crystal  symmetry  system  functional  lowest static phonon frequency in the supercell at 300 K (SCPH, r2SCAN-corrected potential) [1/cm]  static frequency of the softest cell-doubling mode at 300 K (SCPH, r2SCAN-corrected potential) [1/cm]  static frequency of the lowest-lying zone-centre optic mode at 300 K by SCPH with an interatomic potential corrected to the r2SCAN level [1/cm]  degree of anharmonicity at 300 K with zero-point vibrations included (SCPH, ML potential corrected to r2SCAN)  vibrational free energy F_vib at T = 300 K (SCPH, r²SCAN-corrected ML potential) [meV atom⁻¹]  S_vib (300 K, SCPH, r2SCAN-corrected MLIP) [J/(mol K)]
BaSrPtZn  R3m  temperature: 300  self-consistent phonons (a learned potential corrected by r2SCAN+rVV10, on DFT's structure as the potential relaxed it when warm)  11  11  57  0.26  -66.3  187.2